Calculated properties

compound	symmetry	system	functional	remark	result
rhombohedral ordered Cd<sub>0.2</sub>Zn<sub>0.8</sub>Se	R3m	selenium-on-zinc antisite defect (SeZn), 3a site (0, 0, 0.8), most favorable growth conditions for the defect	r2SCAN with HSE06 band edges	further charges may be stable	formation energy at the VBM for charge state +2 1.36 eV; formation energy at the VBM for charge state +1 1.29 eV; formation energy at the VBM for charge state 0 1.61 eV; formation energy at the VBM for charge state -1 3.19 eV; formation energy at the VBM for charge state -2 4.76 eV
trigonal LaAlSn<sub>2</sub>	P-3m1	-	DFT-PBEsol	-	calculated VBM–CBM gap 0.00 eV
triclinic Mg<sub>3</sub>Ti<sub>4</sub>(PO<sub>4</sub>)<sub>6</sub>	P-1	-	r2SCAN+U	-	bulk modulus 116 GPa
tetragonal Nb<sub>3</sub>Au<sub>5</sub>	P4/mmm	-	WC	-	calculated VBM–CBM gap 0.00 eV
HT-TiPtGe	Pnma	(001) surface, 7.5 Å film	DFT-HSE06	doubtful: it includes the strain energy of another functional's geometry	γ<sub>surf</sub> 2.16 J m⁻²
BaZnGe	P63/mmc	+2.4% biaxial strain in the (0001) plane, other dimensions held	DFT-HSE06	without LO-TO splitting	highest-frequency Γ mode without LO–TO splitting 170 cm^-1
triclinic C<sub>10</sub>H<sub>8</sub>BrNO<sub>2</sub>	P-1	-	r2SCAN+rVV10	-	pressure derivative of the band gap -152 meV/GPa; calculated band gap volume deformation potential 2.05 eV; calculated derivative of the smallest direct gap with respect to ln V 2.03 eV; bulk modulus (K) 13.5 GPa
triclinic KSe<sub>2</sub>Br<sub>4</sub>	P1	-	r2SCAN+rVV10 shifted to the HSE06 gap	-	n(589 nm) at 46° from the a axis 2.39; n(589 nm) at 44° from the a axis 2.48; index of refraction at 32° to the b-axis for a wavelength of 589 nm 2.65
hexagonal Sc<sub>6</sub>MoAs<sub>2</sub>	P-62m	-	DFT-r2SCAN	-	reflectivity (450 nm) 43 %; reflectivity (550 nm) 45 %; reflectivity (633 nm) 57 %; reflectivity (650 nm) 58 %
Ba3IrO6Zn	C2/c	-	DFT-r2SCAN	-	mean-field ordering temperature 22 K; Curie-Weiss temperature θ<sub>CW</sub> 22 K
hexagonal NiPdSi	P-62m	-	DFT-r2SCAN	-	volume 12.4 A^3/atom
Li3Sb2Sm	P-3m1	-	DFT-r2SCAN	-	elastic stiffness constant C<sub>11</sub> 101 GPa; elastic stiffness constant C<sub>12</sub> 18.2 GPa; elastic stiffness constant C<sub>13</sub> 20.1 GPa; elastic stiffness constant C<sub>33</sub> 93.1 GPa; elastic stiffness constant C<sub>44</sub> 36.8 GPa; elastic stiffness constant C<sub>14</sub> -16.9 GPa
triclinic Mo<sub>2</sub>(PO<sub>4</sub>)<sub>3</sub>	P-1	-	r2SCAN+U	-	elastic stiffness constant C<sub>24</sub> 11.9 GPa; elastic stiffness constant C<sub>25</sub> -3.3 GPa; elastic stiffness constant C<sub>26</sub> 4.1 GPa; elastic stiffness constant C<sub>34</sub> 9.3 GPa; elastic stiffness constant C<sub>35</sub> -5.0 GPa; elastic stiffness constant C<sub>36</sub> -2.4 GPa
C6H6LaNO8S	P-1	-	r2SCAN+rVV10	-	electron effective mass 8.80 m_0
Ca4Au3Sb	I4/mmm	-	DFT-r2SCAN	-	elastic stiffness constant C<sub>11</sub> 83.9 GPa; elastic stiffness constant C<sub>12</sub> 39.9 GPa; elastic stiffness constant C<sub>13</sub> 33.8 GPa; elastic stiffness constant C<sub>33</sub> 86.8 GPa; elastic stiffness constant C<sub>44</sub> 25.4 GPa; elastic stiffness constant C<sub>66</sub> 29.1 GPa
orthorhombic Nb<sub>2</sub>Co<sub>3</sub>NiSi<sub>4</sub>	C222	-	DFT-PBEsol	-	excess enthalpy over a mechanical mixture of I4/mmm NbNi<sub>2</sub>Si<sub>2</sub> and I4/mmm NbCo<sub>2</sub>Si<sub>2</sub> 8.388 meV per atom; VRH Poisson's ratio 0.294; isotropic aggregate V<sub>P</sub> 7.107 km/s; shear sound speed (polycrystalline) 3.836 km/s; Debye temperature Θ<sub>D</sub> from the average sound velocity 548.9 K